DFT results

r2SCAN with HSE06 band edges predicts that an aluminum-on-silicon substitution (Al_Si) in YSi3N5 (space group P212121, orthorhombic) (4a site at (0.04, 0.96, 0.04)) (remark: further charges may be stable) has a number of unpaired electrons in the 0 charge state of 1 and a number of unpaired electrons in the -1 charge state of 0.00. r2SCAN with HSE06 band edges gives a zirconium vacancy defect (v_Zr) in hafnium zirconate (space group Cmmm, orthorhombic) a number of unpaired electrons in the +1 charge state of 1, a number of unpaired electrons in the 0 charge state of 2, a number of unpaired electrons in the -1 charge state of 1, a number of unpaired electrons in the -2 charge state of 0.00 and a number of unpaired electrons in the -4 charge state of 0.00. r2SCAN with HSE06 band edges gives a silicon vacancy defect (v_Si) in Ge7Si9 (space group Pm, monoclinic) (1a site at (0.13, 0, 0.12)) a number of unpaired electrons in the 0 charge state of 2 and a number of unpaired electrons in the -1 charge state of 1. r2SCAN with HSE06 band edges predicts that interstitial Ca in Ca3WO6 (space group R-3) (remark: further charges may be stable) has a number of unpaired electrons in the +2 charge state of 0.00 and a number of unpaired electrons in the +1 charge state of 1. r2SCAN with HSE06 band edges predicts that a potassium vacancy defect (v_K) in YNa2KSi6O15 (space group Imma, orthorhombic) (remark: further charges may be stable) has a number of unpaired electrons in the 0 charge state of 1 and a number of unpaired electrons in the -1 charge state of 0.00. r2SCAN with HSE06 band edges gives a gallium vacancy defect (v_Ga) in YGG (YGG) (24d site (0.38, 0, 0.25)) a number of unpaired electrons in the -2 charge state of 1 and a number of unpaired electrons in the -3 charge state of 0.00. r2SCAN with HSE06 band edges predicts that a magnesium-on-indium substitution (Mg_In) in bixbyite diindium trioxide (space group Ia-3, cubic) (24d site (0.28, 0, 0.25)) has a number of unpaired electrons in the 0 charge state of 1 and a number of unpaired electrons in the -1 charge state of 0.00. r2SCAN with HSE06 band edges predicts that N on O's site in Ag2Ta4O11 (space group R-3c) (site 36f at 0.03 0.28 0.53) has a number of unpaired electrons in the +3 charge state of 0.00, a number of unpaired electrons in the +2 charge state of 1, a number of unpaired electrons in the +1 charge state of 2, a number of unpaired electrons in the 0 charge state of 1 and a number of unpaired electrons in the -1 charge state of 0.00. r2SCAN with HSE06 band edges predicts that a fluorine vacancy defect (v_F) in yttrium(III) fluoride (space group P-3c1, trigonal) (12g site at (0.07, 0.37, 0.92)) (remark: further charges may be stable) has a number of unpaired electrons in the +1 charge state of 0.00, a number of unpaired electrons in the 0 charge state of 1 and a number of unpaired electrons in the -1 charge state of 0.00. r2SCAN with HSE06 band edges predicts that Co on Cd's site in Ag2CdO4 (space group I41/a) (remark: further charges may be stable) has a number of unpaired electrons in the +1 charge state of 4 and a number of unpaired electrons in the 0 charge state of 3. r2SCAN with HSE06 band edges predicts that a magnesium-on-indium substitution (Mg_In) in AlIn3N4 (space group Cm, monoclinic) (2a site at (0, 0, 0)) (remark: further charges may be stable) has a number of unpaired electrons in the 0 charge state of 1 and a number of unpaired electrons in the -1 charge state of 0.00. r2SCAN with HSE06 band edges predicts that Ga on Ge's site in ZnAl2GeN4 (space group I-42m) (remark: further charges may be stable) has a number of unpaired electrons in the 0 charge state of 1 and a number of unpaired electrons in the -1 charge state of 0.00. r2SCAN with HSE06 band edges gives a lead-on-bismuth substitution (Pb_Bi) in VZn2BiO6 (space group P-1, triclinic) a number of unpaired electrons in the +1 charge state of 0.00, a number of unpaired electrons in the 0 charge state of 1 and a number of unpaired electrons in the -1 charge state of 0.00. r2SCAN+rVV10 with HSE06 band edges predicts that a tin-on-oxygen antisite defect (Sn_O) in antiperovskite SnSr3O (remark: further charges may be stable) has a number of unpaired electrons in the -1 charge state of 1. r2SCAN with HSE06 band edges gives a europium-on-strontium substitution (Eu_Sr) in WSrBa2O6 (space group R-3, rhombohedral) (remark: Its formation energy is below zero at every Fermi level, so either the crystal takes up this defect in bulk, or a competing phase that would limit it isn't listed) a number of unpaired electrons in the +3 charge state of 4, a number of unpaired electrons in the +2 charge state of 5, a number of unpaired electrons in the +1 charge state of 6 and a number of unpaired electrons in the 0 charge state of 7. r2SCAN+rVV10 with HSE06 band edges gives an indium-on-copper antisite defect (In_Cu) in AlInCu2Te4 (space group I-42m, tetragonal) (remark: further charges may be stable) a number of unpaired electrons in the +2 charge state of 0.00 and a number of unpaired electrons in the +1 charge state of 1.